DFT results

At the PBEsol level, Ba2VO4 in I4/mmm shows a unit-cell volume (14 atoms) of 201.6 Å³. According to MACE-MPA-0 (machine-learned potential), LuBiSc2O6 in P4/mmm has a unit-cell volume (Z = 1) of 131.2 Å³.